First-principles data

compound & space group & method & remark & energy of mixing from TaMo3Se6Te2 and TaMo3S6Te2 in the Cm structure [meV/atom] \\
\hline
monoclinic TaMo$_3$Se$_2$S$_4$Te$_2$ & Cm & HISS & doubtful: it includes the strain energy of another functional's geometry & -7.630 \\